Calculated properties

We ran r2SCAN on monoclinic C3Ga3Hf2V4 (space group C2/c, #15) and found that its energy of formation is -0.70 eV/atom.

We ran r2SCAN on MnNiRuSi (space group F-43m) and found that its energy of formation is -0.47 eV/atom.

We ran r2SCAN+rVV10 on Cs2Ag2F5 (space group Imma) and found that its energy of formation is -2.07 eV/atom.

We ran r2SCAN on orthorhombic Al3V13 (space group Amm2, #38) and found that its energy of formation is -0.18 eV/atom.